Calculated properties

## CTi3O8 (R3m)
SevenNet-l3i5+D3(BJ) (machine-learned potential) results
cell volume (hexagonal axes, 36 atoms): 719.4 Å³

## TiWAlC (P63mc)
MACE-MPA-0 (machine-learned potential) results
cell volume (Z = 2): 107.0 Å³

## Mg2LiGaS4 (I-42m)
DFT-LDA results
cell volume: 334.9 Å³
number of atoms in the cell: 16
volume per atom: 20.93 Å³

## CaSrTiZrO$_6$ (F$\bar{4}$3m)
GGA-PBEsol results
cell volume (40 atoms): 508.9 Å³
volume per atom: 12.72 Å³

## TaIrNi$_4$ (F$\bar{4}$3m)
GGA-PBEsol results
cell volume: 283.7 Å³
number of atoms in the cell: 24
volume per atom: 11.82 Å³

## Mg$_2$YAu (Cmcm)
GGA-PBEsol results
cell volume: 356.3 Å³
number of formula units Z: 4

## ordered MgCl$_{1.5}$Br$_{0.5}$ (P3m1)
DFT-LDA results
cell volume (6 atoms): 131.6 Å³

## CoZn2In (Pmmn)
r2SCAN+rVV10 results
cell volume (Z = 2): 121.9 Å³

## CaLa8Y2 (C2/m)
r2SCAN meta-GGA results
cell volume: 829.2 Å³
number of atoms in the cell: 22

## K$_{11}$Zr$_{26}$N$_{39}$ (P$\bar{1}$)
r2SCAN meta-GGA results
cell volume: 1118 Å³
number of atoms in the cell: 76

## FrCmO$_2$ (P6$_3$/mmc)
r2SCAN meta-GGA results
cell volume: 164.3 Å³
number of atoms in the cell: 8

## ordered Ga$_{0.5}$Al$_{0.5}$N (Pmc2$_1$)
GGA-PBEsol results
cell volume (8 atoms): 87.29 Å³

## Li$_2$Tl$_3$MoF$_9$ (P$\bar{3}$m1)
r2SCAN+U results
cell volume: 223.0 Å³
number of formula units Z: 1

## K$_2$OsCl$_3$Br$_3$ (Fmm2)
GGA-PBEsol results
cell volume: 984.9 Å³
number of formula units Z: 4

## La$_2$ScAlO$_6$ (R$\bar{3}$)
CHGNet 0.3.0 (machine-learned potential) results
cell volume (hexagonal axes, 30 atoms): 369.8 Å³

## Ca$_2$AuPd (Fm$\bar{3}$m)
TPSS results
cell volume (Z = 4): 362.9 Å³

## Zn$_3$SeTe$_2$ (Cc)
Stillinger-Weber (force field) results
cell volume (24 atoms): 634.5 Å³

## ScAl3O6 (R3)
r2SCAN meta-GGA results
cell volume (hexagonal axes, Z = 3): 276.2 Å³
volume per atom: 9.208 Å³

## SbSe$_3$ (P4/mmm)
GGA-PBEsol results
cell volume: 94.31 Å³
number of formula units Z: 1

## HfZrPtCo (F$\bar{4}$3m)
MACE-MPA-0 (machine-learned potential) results
cell volume: 280.1 Å³
number of atoms in the cell: 16
volume per atom: 17.51 Å³

## Ag2NbO3 (C2/m)
r2SCAN meta-GGA results
cell volume: 736.3 Å³
number of atoms in the cell: 48

## KBeBO3 (P21)
r2SCAN+rVV10 results
cell volume: 135.1 Å³
number of atoms in the cell: 12

## 1T-Li$_2$NiO$_2$
r2SCAN+rVV10 results
cell volume (Z = 1): 40.95 Å³
volume per atom: 8.190 Å³

## Zr3N (R-3c)
r2SCAN meta-GGA results
cell volume (hexagonal axes, Z = 6): 438.0 Å³

## Al3InN4 (P-43m)
PET-MAD-S 1.6 (machine-learned potential) results
cell volume (8 atoms): 92.68 Å³
volume per atom: 11.58 Å³

## Rb2Na2ThO4 (C2/m)
r2SCAN meta-GGA results
cell volume (18 atoms): 352.2 Å³

## TaRhCu$_2$Ni$_2$ (Imm2)
rMS-RPBEl results
cell volume: 146.9 Å³
number of atoms in the cell: 12

## Li$_2$TlSbO$_4$ (I$\bar{4}$2m)
HISS+SOC results
cell volume: 228.2 Å³
number of atoms in the cell: 16
volume per atom: 14.26 Å³

## Hf$_2$HgI$_2$Br$_2$ (C2/m)
DFT-LDA results
cell volume (Z = 2): 394.8 Å³
volume per atom: 28.20 Å³

## Lu$_2$Zn$_{17}$ (R$\bar{3}$m)
r2SCAN meta-GGA results
cell volume (hexagonal axes, Z = 3): 867.8 Å³

## MgTiNiCu (F-43m)
MACE-MPA-0 (machine-learned potential) results
cell volume (16 atoms): 228.7 Å³
volume per atom: 14.30 Å³

## 211 MAX phase Nb$_2$AlC
MACE-MPA-0 (machine-learned potential) results
cell volume: 118.3 Å³
number of atoms in the cell: 8